Simulation summary

MnBaN3 (space group Cmcm) was studied in DFT (r2SCAN), where its net moment equals 0.00 μB/formula unit.
AlCu3Co (space group I4mm) was studied in DFT (PBEsol) (remark: another spin order may be lower), where its net moment equals 1.29 μB/formula unit.
LiGe2VO6 (space group P21/c) was studied in r²SCAN+U, where its net moment equals 0.00 μB/formula unit.
Within r²SCAN+U, VTi15O24 (space group P1) (remark: the magnetic order is undecided) is found to have a net moment of 0.00 μB/formula unit.
Within DFT (r2SCAN), AlCu4Ti (space group P3m1) is found to have a net moment of 0.00 μB/formula unit.
SnNaAs (space group R3m) was studied in HSE06+D3, where its net moment equals 0.00 μB/formula unit.
CuKO (space group I4/mmm) was studied in DFT (r2SCAN), where its net moment equals 0.00 μB/formula unit.
VCaBaO4 (space group I4mm) was studied in revTPSS (remark: another spin order may be lower), where its net moment equals 0.86 μB/formula unit.
Within DFT (r2SCAN), Mn7Hf4Ge6 (space group Im-3m) is found to have a net moment of 13.06 μB/formula unit.
Within TM, TiBiSe2 (space group P-6m2) (remark: another spin order may be lower) is found to have a net moment of 0.62 μB/formula unit.
Sr2CuCoSi2 (space group P-4m2) was studied in DFT (r2SCAN) (remark: another spin order may be lower), where its net moment equals 1.26 μB/formula unit.
Within DFT (r2SCAN), lithium thiophosphate (Li3PS4) (space group I-42m) is found to have a net moment of 0.00 μB/formula unit.
Within DFT (PBEsol), Al2PtCo (space group P4/mmm) is found to have a net moment of 0.73 μB/formula unit.
IrNiO4 (space group Cmmm) was studied in r²SCAN+U, where its net moment equals 0.00 μB/formula unit.
InMgYSr (space group P4mm) was studied in DFT (r2SCAN), where its net moment equals 0.14 μB/formula unit.
ZnBeTi2 (space group Fm-3m) was studied in DFT (r2SCAN), where its net moment equals 0.00 μB/formula unit.